barium strontium magnesium arsenide (BaSrMgAs$_2$) [Cmc2$_1$] by r²SCAN+rVV10 → D$_{calc}$ 4.40 g/cm³, E$_{hull}$ (compound itself excluded from the hull) -23 meV per atom, cohesive energy (E$_{coh}$) 3.72 eV atom⁻¹
C15H14N2O [P-1] by r²SCAN+rVV10 → C$_{45}$ -1.1 GPa, C$_{46}$ -1.2 GPa, C$_{56}$ 2.3 GPa
NbS3-I [P-1], P on S's site, site 2i at 0.04 0.13 0.84 by DFT-HSE06 → (0/+1) thermodynamic transition level above the valence band edge 0.41 eV, (0/+1) thermodynamic transition level below the conduction band edge 0.68 eV, (−1/0) thermodynamic transition level above the valence band edge 0.88 eV, (−1/0) thermodynamic transition level below the conduction band edge 0.21 eV
C$_{11}$H$_{10}$N$_2$O$_5$ [P-1] by r²SCAN+rVV10 → convex hull distance ΔE$_{hull}$ 362 meV per atom, cohesive energy (E$_{coh}$) 4.96 eV atom⁻¹, D$_{calc}$ 1.60 g/cm³
C$_7$H$_7$N$_3$O$_6$ [P-1] by r²SCAN+rVV10 → C–C nearest-neighbor distance 1.36 Å
Hf1 S4 Sb1 [C2/m], free-standing 2D crystal, 1 ML by r²SCAN+D3(BJ) → cleavage energy 0.30 J/m²
perovskite NaCoF$_3$ by r²SCAN+U → ratio of bulk modulus to shear modulus 2.28, longitudinal wave velocity 5.55 km s⁻¹, transverse acoustic velocity 2.92 km s⁻¹, mean acoustic wave velocity 3.26 km s⁻¹, θ$_{Debye}$ 428 K, amorphous limit of the lattice thermal conductivity 1.2 W/m·K
antifluorite Li2S [Fm-3m] by DFT-r2SCAN → frequency of the highest phonon mode 512 1/cm, highest LO phonon frequency at Γ 469 1/cm, average phonon frequency 301 1/cm, equivalent Debye temperature for the first phonon frequency moment 577 K, largest phonon band gap 6 1/cm, phonon zero-point energy E$_{ZP}$ 55.9 meV per atom
thallium manganese sulfide (TlMn$_3$S$_5$) [P-1] by DFT-r2SCAN → electronic density of states N(E$_F$) with SO coupling 0.13 per eV per atom
BaAg2ZrBr8 [P-1] by r²SCAN+rVV10 → V/N 31.2 Å³ per atom
bismuth scandium sulfide (Bi$_3$ScS$_6$) [R-3] by r²SCAN + SOC (remark: The undoped crystal's own electrons and holes change the coefficient by 10 μV/K or more up to 10¹⁸ per cm³ at 900 K, and the second set's often at heavier doping and lower temperature too. Those values hang on the gap, and on giving electrons and holes the same relaxation time. r2SCAN usually makes a gap too narrow. HSE06 gives these bands a gap of 1.78 eV) → S$_{undoped}$(900 K) 81 μV/K
PaON [Pnma] by DFT-r2SCAN → valence-band separation E$_{v1}$ − E$_{v2}$ 0.00 eV
V$_6$Cr$_5$In intermetallic [Immm] by DFT-PBEsol → K$_0$ 214 GPa
As2 Cs3 K1 O5 [Cm] by DFT-r2SCAN → r2SCAN E$_g$ w/o SOC 3.03 eV
Li2SnS3 [C2/c], neutral Sn vacancy (site 2 of 2), 24-atom cell, from the pure elements by r²SCAN+rVV10 (remark: doubtful: it includes the strain energy of another functional's geometry) → ΔE$_f$ 6.62 eV
SrPtGa$_3$ intermetallic [Cmcm] by DFT-r2SCAN → electric field gradient (EFG) V$_{zz}$ at strontium nuclei 2.14 ×10²¹ V/m², EFG asymmetry parameter η at the Sr site 0.83, absolute value of the nuclear quadrupole coupling constant of strontium 15.8 MHz, highest-frequency Sr NQR line 2.48 MHz